compound & space group & theory & unit cell volume [Å³] & number of formula units Z \\
\hline
tetragonal Ba$_2$PdH$_4$ & I4/mmm & PET-MAD-S 1.6 (machine-learned potential) & 245.9 & 2 \\